Computed values

[PBE0] triclinic Zr15PbO32 (P1, #1): calculated band gap = 4.79 eV
[DFT-HSE06] trigonal ZrZnCl6 (P-31c, #163): calculated band gap = 4.61 eV
[r²SCAN+rVV10] tetragonal MgKHF2 (P4/mmm, #123): calculated band gap = 6.40 eV
[DFT-r2SCAN] cubic Ga2Ti3N (P4_132, #213): calculated band gap = 0.00 eV
[DFT-r2SCAN] KNaLiVSe4 (I-4): calculated band gap = 1.21 eV
[DFT-PBEsol] SrMgSe2 (R-3m), +1.5% biaxial strain in the (0001) plane: calculated band gap = 2.06 eV
[DFT-PBEsol] orthorhombic Zr2Ta (Cmmm, #65): calculated band gap = 0.00 eV
[LAK] RaPdI6 (R-3m): calculated band gap = 0.00 eV